DFT results

Crystal & Space group & Case & Method & Remark & Result \\
\hline
ZrGa & Cmcm, No. 63 & in the ZrSi lattice & DFT (r2SCAN) & - & ⟨d_NN⟩ 2.597 angstrom; ⟨d⟩ from the Ga site to its 9 NNs 2.718 angstrom \\
SrTeWO6 & P3, No. 143 & in the BaTeWO6 lattice & DFT (r2SCAN) & doubtful: two programs disagree under PBEsol & ⟨d_NN⟩ 1.930 angstrom \\
VBiO5 & C2/c, No. 15 & in the VSbO5 lattice & hybrid DFT (HSE06) & - & ⟨d_NN⟩ 1.776 angstrom; ⟨d⟩ from the Bi site to its 6 NNs 2.059 angstrom \\
WO2 & Fm-3m, No. 225 & (110) surface plane, film thickness 13.8 Å & DFT (r2SCAN) & - & ⟨d_NN⟩ 2.059 angstrom; distance between the top and bottom atomic planes of the slab 12.40 angstrom; minimum distance between any two atoms 2.002 angstrom \\
Zr4CuSe4S4 & F-43m, No. 216 & (001) surface plane, film thickness 5.2 Å & DFT (r2SCAN) & - & ⟨d_NN⟩ 2.458 angstrom; distance between the top and bottom atomic planes of the slab 3.049 angstrom; minimum distance between any two atoms 2.354 angstrom \\
SnS & Pnma, No. 62 & under uniaxial strain of +2.4% in the [001] direction, other dimensions fixed & DFT-PBEsol & - & ⟨d_NN⟩ 2.634 angstrom; shortest center-to-vertex distance in the S coordination polyhedron 2.634 angstrom; maximum distance from S to its first-shell neighbors 2.667 angstrom \\
Ir3Co4 & I4/mmm, No. 139 & (001) surface plane, film thickness 12.2 Å & DFT (r2SCAN) & - & ⟨d_NN⟩ 2.491 angstrom; distance between the top and bottom atomic planes of the slab 9.679 angstrom; minimum distance between any two atoms 2.462 angstrom \\
LaIr2Ga2 & P4/nmm, No. 129 & (100) surface plane, film thickness 8.5 Å & DFT (r2SCAN) & - & ⟨d_NN⟩ 2.586 angstrom; distance between the top and bottom atomic planes of the slab 6.849 angstrom; minimum distance between any two atoms 2.447 angstrom \\
Ge2Zn2S3Te & Cm, No. 8 & in the Ge2Sn2S3Te lattice & DFT-PBEsol & - & ⟨d_NN⟩ 2.409 angstrom; ⟨d⟩ from the Zn site to its 6 NNs 2.718 angstrom \\
Ag2Ni & P-3m1 & on the lattice of Pt2Ni & DFT (r2SCAN) & - & ⟨d_NN⟩ 2.618 angstrom; ⟨d⟩ from the Ag site to its 12 NNs 2.736 angstrom \\
MoTe2 & P21/m & +3.38% shear strain between [001] and [010] & r²SCAN+D3(BJ) & - & ⟨d_NN⟩ 2.728 angstrom; shortest center-to-vertex distance in the Te coordination polyhedron 2.692 angstrom; maximum distance from Te to its first-shell neighbors 2.821 angstrom \\
Cu2GeSSe2 & Cmc21 & +3.38% shear strain between [100] and [010] & hybrid DFT (HSE06) & - & ⟨d_NN⟩ 2.313 angstrom; shortest center-to-vertex distance in the Cu coordination polyhedron 2.305 angstrom; maximum distance from Cu to its first-shell neighbors 2.472 angstrom \\